{"compound": "MgZn2O3", "space_group": "P-3m1", "system": "electrons", "method": "r2SCAN + spin-orbit coupling", "Seebeck coefficient at 600 K and a carrier concentration of 1e+18 cm⁻³ [μV/K]": -417, "Seebeck coefficient at 600 K and a carrier concentration of 1e+19 cm⁻³ [μV/K]": -226, "Seebeck coefficient at 600 K and a carrier concentration of 1e+20 cm⁻³ [μV/K]": -77}
{"compound": "rhombohedral La₄Ti₃O₁₂", "space_group": "R-3", "system": "holes in the valence band", "method": "HSE06 + spin-orbit coupling", "Seebeck coefficient at 600 K and a carrier concentration of 1e+18 cm⁻³ [μV/K]": 777, "Seebeck coefficient at 600 K and a carrier concentration of 1e+19 cm⁻³ [μV/K]": 578, "Seebeck coefficient at 600 K and a carrier concentration of 1e+20 cm⁻³ [μV/K]": 381, "Seebeck coefficient at 600 K and a carrier concentration of 1e+21 cm⁻³ [μV/K]": 189}
{"compound": "orthorhombic pentacalcium trialuminate", "space_group": "Cmc2₁", "system": "holes in the valence band", "method": "HSE06 + spin-orbit coupling", "remark": "The holes are so heavy that they may hop rather than move in bands, which the calculation assumes", "Seebeck coefficient at 600 K and a carrier concentration of 1e+18 cm⁻³ [μV/K]": 815, "Seebeck coefficient at 600 K and a carrier concentration of 1e+19 cm⁻³ [μV/K]": 616, "Seebeck coefficient at 600 K and a carrier concentration of 1e+20 cm⁻³ [μV/K]": 418, "Seebeck coefficient at 600 K and a carrier concentration of 1e+21 cm⁻³ [μV/K]": 222}
{"compound": "BiCuS2", "space_group": "Pnma", "system": "electrons", "method": "HSE06 + spin-orbit coupling", "Seebeck coefficient at 600 K and a carrier concentration of 1e+18 cm⁻³ [μV/K]": -687, "Seebeck coefficient at 600 K and a carrier concentration of 1e+19 cm⁻³ [μV/K]": -490, "Seebeck coefficient at 600 K and a carrier concentration of 1e+20 cm⁻³ [μV/K]": -301, "Seebeck coefficient at 600 K and a carrier concentration of 1e+21 cm⁻³ [μV/K]": -138}
{"compound": "orthorhombic Ba₂Ge", "space_group": "Pnma", "system": "conduction electrons", "method": "HSE06 + spin-orbit coupling", "Seebeck coefficient at 600 K and a carrier concentration of 1e+18 cm⁻³ [μV/K]": -188, "Seebeck coefficient at 600 K and a carrier concentration of 1e+19 cm⁻³ [μV/K]": -259, "Seebeck coefficient at 600 K and a carrier concentration of 1e+20 cm⁻³ [μV/K]": -115}
{"compound": "orthorhombic rubidium germanium bromide", "space_group": "Pna2₁", "system": "holes in the valence band", "method": "r2SCAN + spin-orbit coupling", "Seebeck coefficient at 600 K and a carrier concentration of 1e+18 cm⁻³ [μV/K]": 446, "Seebeck coefficient at 600 K and a carrier concentration of 1e+19 cm⁻³ [μV/K]": 254, "Seebeck coefficient at 600 K and a carrier concentration of 1e+20 cm⁻³ [μV/K]": 99}
{"compound": "orthorhombic rubidium hypophosphite", "space_group": "Pnma", "system": "conduction electrons", "method": "HSE06 + spin-orbit coupling", "Seebeck coefficient at 600 K and a carrier concentration of 1e+18 cm⁻³ [μV/K]": -677, "Seebeck coefficient at 600 K and a carrier concentration of 1e+19 cm⁻³ [μV/K]": -479, "Seebeck coefficient at 600 K and a carrier concentration of 1e+20 cm⁻³ [μV/K]": -284, "Seebeck coefficient at 600 K and a carrier concentration of 1e+21 cm⁻³ [μV/K]": -110}
{"compound": "monoclinic Bi₄V₂O₁₁", "space_group": "Cm", "system": "holes in the valence band", "method": "HSE06 + spin-orbit coupling", "Seebeck coefficient at 600 K and a carrier concentration of 1e+18 cm⁻³ [μV/K]": 675, "Seebeck coefficient at 600 K and a carrier concentration of 1e+19 cm⁻³ [μV/K]": 477, "Seebeck coefficient at 600 K and a carrier concentration of 1e+20 cm⁻³ [μV/K]": 281, "Seebeck coefficient at 600 K and a carrier concentration of 1e+21 cm⁻³ [μV/K]": 103}